Y3Zr (No. 25); DFT-PBEsol; resistivity ρ at 300 K: 85.1 μΩ·cm
Zr2Co2Sn (No. 65); DFT (LDA); mean density of states in a window of roughly ±0.2 eV centred on EF: 0.850 states/eV per atom
ZnCuAl (No. 40), fixed AuCuAl cell; WC; mean density of states in a window of roughly ±0.2 eV centred on EF: 0.213 states/eV per atom
KCuHgS2 (No. 13); r2SCAN+rVV10; principal component of the electric field gradient at the potassium site: 0.71 ×10²¹ V/m²; η of the EFG at K: 0.87; magnitude of e²qQ/h at the K site: 1.03 MHz; highest K NQR frequency: 0.577 MHz; principal component of the electric field gradient at the copper site: -10.7 ×10²¹ V/m²; η of the EFG at Cu: 0.07
SnVO4 (I41md); r2SCAN+U; Sn root mean square displacement (1D RMSD) at 0 K: 0.030 Å; V root mean square displacement (1D RMSD) at 0 K: 0.040 Å; O root mean square displacement (1D RMSD) at 0 K: 0.053 Å
Ca2Hf7O16 (No. 148); DFT-r2SCAN; shear modulus G: 99 GPa; modulus of elasticity: 254 GPa
Co2VIn (No. 123); DFT-r2SCAN; fractional change in magnetic moment per fractional change in volume: 1.47; bulk modulus: 158 GPa
Tb6IrI10 (No. 2); r2SCAN+rVV10; average Bader volume per Tb atom: 18.6 Å3; average Bader volume per Ir atom: 37.6 Å3; average Bader volume per I atom: 47.4 Å3